First-principles data

Calculations on Sc2O3 (P-3m1) with DFT (r2SCAN) yield a volume of the conventional unit cell (Z = 1) of 54.95 Å³.
With r2SCAN+rVV10, we obtain for La₃Cr₂N₆ (I4/mmm) a unit cell volume of 294.4 Å³ and a number of formula units Z of 2.
Calculations on NbCo (P4/mmm) with DFT (r2SCAN) yield a unit cell volume (2 atoms) of 27.68 Å³.
With DFT (r2SCAN), we obtain for Os₇RhSi₈ (R3) a conventional cell volume (hexagonal axes) of 644.6 Å³, a number of atoms in the cell of 48 and a volume per atom of 13.43 Å³.
With DFT (r2SCAN), we obtain for NaPbIrI6 (P312) a unit-cell volume (Z = 1) of 374.3 Å³.
Calculations on Ag3Hg (Pm-3m) with revPBE yield a volume of the conventional unit cell (Z = 1) of 76.71 Å³ and a volume per atom of 19.18 Å³.
Calculations on HfTiGe₂Si₂ (C2) with DFT (r2SCAN) yield a cell volume of 190.7 Å³, a number of formula units Z of 2 and a volume per atom of 15.89 Å³.
Calculations on TiTaRu2Si4 (P4mm) with DFT (r2SCAN) yield a unit cell volume of 117.9 Å³, a number of formula units Z of 1 and a volume per atom of 14.74 Å³.